Calculated properties

CuMoZrHf in P4mm | r²SCAN | unit cell volume (4 atoms) 71.02 Å³